Calculated properties

Hf5PdZn4 (P4/mmm); r²SCAN; mean Bader charge (Hf) 1.17 e; mean Bader charge (Pd) -1.58 e; mean Bader charge (Zn) -1.07 e
SnIn4Ag3Ba2 (P-4m2); r²SCAN; unscreened plasma energy of free electrons 4.27 eV; least unscreened plasma energy over polarisations 3.01 eV; lowest plasmon 10.28 eV; plasmonic quality −ε1/ε2 at 633 nm 0.33; sunlight absorbed by an opaque piece 38 %; daylight through a 10 nm film 30 %